DFT results

formula	symmetry	system	theory	initial-state shift [eV]
CaV2O5	Pmmn	V 2p core level, reference: vanadium, in space group 229	r²SCAN	1.48